compound; symmetry; theory; magnetic moment per formula unit [μB]
MoCoNi; Imm2; DFT-r2SCAN; 0.00
Nb6Mn6BeSi4B; P-62m; DFT-r2SCAN; 0.00
Li2C2O4·8H2O; P-1; DFT-r2SCAN; 0.00
CsHgGaS3; C2/c; r2SCAN+rVV10; 0.00
MgNi2H3; I4/mmm; DFT-r2SCAN; 0.00
HgFeNpO6; P42nm; r2SCAN+U; 0.00
InAlSe2; I4/mcm; DFT-r2SCAN; 0.00
RbMgAs; P4/nmm; DFT-r2SCAN; 0.00